Calculated properties

Br1 I1 Sr1 (space group Pnma); PET-OMat-S (machine-learned potential); energy of formation: -2.05 eV/atom
B4 O7 Zn1 (space group Cmcm); DFT-r2SCAN; energy of formation: -2.42 eV/atom